At the r²SCAN level, a dilute solid solution of cobalt in ordered Zr₀.₅Ti₀.₅N (#166) shows a dilute heat of solution of Co of 0.37 eV, a solution energy of Co at the solubility limit of 0.37 eV and a lattice volume change per dissolved cobalt atom of -4.3 Å³.